Compound	Symmetry	Case	Theory	Result
Ba2HfS4	I4/mmm	-	r2SCAN+rVV10	Cv(50 K) 69.3 J/(mol K); Cv(100 K) 118.3 J/(mol K); Cv(200 K) 152.6 J/(mol K); Cv(298 K) 163.8 J/(mol K); Cv(600 K) 171.5 J/(mol K); Cv(1000 K) 173.6 J/(mol K)
tetragonal CoNi2Li	No. 123	lattice parameters set to CoNi2Zn values	PBEsol+DMFT	γ 75.28 mJ/(mol K²)
ZnIn3	Pnma	-	r2SCAN	E_coh per atom 2.13 eV/atom; total density of states (TDOS) at EF 0.42 per eV per atom; band-structure Sommerfeld coefficient γ_band 3.96 mJ/(mol K²); D_calc 7.21 g/cc
tetragonal MgNiPt2	No. 123	-	r2SCAN	distance to the convex hull 19 meV per atom; E_coh per atom 4.95 eV/atom; total density of states (TDOS) at EF 0.57 per eV per atom; band-structure Sommerfeld coefficient γ_band 5.36 mJ/(mol K²); D_calc 13.91 g/cc; formation enthalpy with spin-orbit coupling -0.500 eV/atom
cubic Mn3AlC	No. 221	-	r2SCAN	distance to the convex hull 0.0 meV per atom; E_coh per atom 4.36 eV/atom; total density of states (TDOS) at EF 0.52 per eV per atom; band-structure Sommerfeld coefficient γ_band 6.05 mJ/(mol K²); D_calc 5.46 g/cc
tetragonal Cs2KAg2Br7	No. 139	-	r2SCAN+rVV10	distance to the convex hull 31 meV per atom; E_coh per atom 2.82 eV/atom; total density of states (TDOS) at EF 0.18 per eV per atom; band-structure Sommerfeld coefficient γ_band 5.0 mJ/(mol K²); D_calc 4.51 g/cc
Sc7Ti	P-6m2	-	r2SCAN	direction-averaged CLTE at room temperature 7.909 ×10⁻⁶ K⁻¹; Grüneisen γ(300 K) 0.822; Cp at room temperature 199.68 J/(mol K); entropy at 298.15 K 270.32 J/(mol K)
BaYTe2F	P4/mmm	-	r2SCAN+rVV10	lattice vibrational entropy at 50 K 44.5 J/(mol K); lattice vibrational entropy at 100 K 100.5 J/(mol K); lattice vibrational entropy at 200 K 174.0 J/(mol K); lattice vibrational entropy at 298 K 220.5 J/(mol K); lattice vibrational entropy at 600 K 305.5 J/(mol K); lattice vibrational entropy at 1000 K 368.5 J/(mol K)